rhombohedral Ta$_2$LiKO$_6$ in R32, rhombohedral | DFT-PBEsol | volume of the unit cell (hexagonal axes, 30 atoms): 360.0 Å³
MgCdS2 in Cm | DFT-PBEsol | unit cell volume: 377.7 Å³ | number of formula units Z: 4
HfZrV4H8 in I-4 | DFT-PBE | cell volume: 232.9 Å³ | number of formula units Z: 2
L12 TiPd3 in Pm-3m | SevenNet-l3i5 (machine-learned potential) | cell volume V (4 atoms): 60.67 Å³
HgGa2SnP4 in I-4 | r2SCAN+rVV10 | unit cell volume (Z = 2): 358.1 Å³
rhombohedral Y$_2$O$_3$ in R$\bar{3}$c, rhombohedral | DFT (LDA) | unit cell volume (hexagonal axes, 30 atoms): 414.7 Å³
SbAsO4 in I41/a | rev-vdW-DF2 | volume of the unit cell: 295.2 Å³ | number of atoms in the cell: 24
orthorhombic Sb$_3$N$_5$ in Cmcm, orthorhombic | PET-OMat-S (machine-learned potential) | cell volume (32 atoms): 451.6 Å³
rhombohedral Be$_6$Fe$_5$Mn$_2$ in R$\bar{3}$m, rhombohedral | DFT-PBEsol | unit-cell volume (hexagonal axes, Z = 3): 349.4 Å³
orthorhombic AgCaGe in Imm2, orthorhombic | DFT (r2SCAN) | cell volume V (Z = 4): 256.0 Å³
rhombohedral GaInSSe in R3m, rhombohedral | r2SCAN+D3(BJ) | cell volume V (hexagonal axes): 606.5 Å³ | number of formula units Z: 6
hexagonal Co$_3$Mn in P6$_3$/mmc, hexagonal | hybrid DFT (HSE06) | volume of the unit cell (8 atoms): 104.1 Å³